Simulation summary

compound	symmetry	method	result
monoclinic TlCeP2S6	P21/c	r²SCAN	shear modulus 11.7 GPa; Young's modulus 30.6 GPa; Poisson ratio 0.31; density 4.04 g/cm³; hydrostatic bulk modulus 25.5 GPa; universal anisotropy index 1.4
orthorhombic ZrSeTe	I212121	rMGGAC	onset of strong absorption (10 per μm) 2.143 eV; reflectance at 589 nm 28.00 %; refractive index at 589 nm 3.188; extinction coefficient at 589 nm 0.416; refractive index at 193 nm 1.327; extinction coefficient at 193 nm 0.998